First-principles data

r²SCAN+rVV10 run on F-43m indium antimonide (110) on top of I-43d Th3Sb4(110) finished: work of separation = 1.06 J/m², shortest distance across = 2.79 Å, interface dipole = 0.03 eV
r²SCAN+rVV10 run on Pnma SrCO3(100) on Pna21 CdP2(100) finished: work of separation = 0.45 J/m², shortest distance across = 2.30 Å, interface dipole = -0.54 eV
r²SCAN+rVV10 run on P-1 HZO(101) [baddeleyite (-101)] on top of P-3m1 SrZn2P2(10-11) finished: work of separation = 1.01 J/m², shortest distance across = 1.97 Å, interface dipole = 0.113 eV
r²SCAN+rVV10 run on Pm-3m rubidium calcium fluoride (100) on top of P42/mnm nickel fluoride (100), lattice match 3 finished: work of separation = 0.781 J/m², shortest distance across = 2.03 Å, interface dipole = -2.95 eV
r²SCAN+rVV10 run on Fm-3m titanium carbide (100) on top of C2/m Nb6C5(11-1) finished: work of separation = 3.09 J/m², shortest distance across = 2.08 Å, contact potential = 0.98 eV
r²SCAN+rVV10 run on Fm-3m BaS(100) on P63/mmc BaAgP(10-10) finished: work of separation = 0.697 J/m², shortest distance across = 2.47 Å, interface dipole = -0.791 eV
r²SCAN+rVV10 run on I4/mmm In(001) on P-62m Pd2Si(0001), fit 4 finished: work of separation = 2.12 J/m², shortest distance across = 2.63 Å, contact potential = -0.581 eV
r²SCAN+rVV10 run on Pca21 zirconia(100) on top of Cmc21 disilicon dinitride oxide (110) finished: work of separation = 2.73 J/m², shortest distance across = 1.66 Å, interface dipole = -0.63 eV
r²SCAN+rVV10 run on P21/c Pt5Se4(001) on top of I41/amd tin(100) finished: work of separation = 1.18 J/m², shortest distance across = 2.72 Å, contact potential = 1.24 eV
r²SCAN+rVV10 run on Fd-3m LuRh2(111) on Fm-3m Ag(111) finished: work of separation = 2.92 J/m², shortest distance across = 2.80 Å, contact potential = 0.721 eV
r²SCAN+rVV10 run on Pm-3m YMg(100) on top of Ia-3d YAG(100) (remark: this method failed a lab check: work of separation) finished: work of separation = 2.02 J/m²
r²SCAN+rVV10 run on P42/mnm iridium oxide (100) on top of F-43m gallium nitride (110) (remark: this method failed a lab check: work of separation) finished: work of separation = 4.62 J/m²
r²SCAN+rVV10 run on P63/mmc titanium aluminum carbide 312 (0001) on top of P4/nmm SrTiN2(001) (remark: this method failed a lab check: work of separation) finished: work of separation = 1.01 J/m²
r²SCAN+rVV10 run on F-43m CdSe(100) on Fm-3m NiO(100) finished: work of separation = 0.84 J/m², shortest distance across = 2.31 Å, interface dipole = 0.18 eV
r²SCAN+rVV10 run on P42/n Zr3Si(110) on Ia-3 Gd2O3(110) (remark: this method failed a lab check: work of separation) finished: work of separation = 1.89 J/m²
r²SCAN+rVV10 run on Fm-3m potassium chloride (100) on top of I41/amd gadolinium vanadate (110) finished: work of separation = 0.353 J/m², shortest distance across = 2.56 Å, interface dipole = -1.37 eV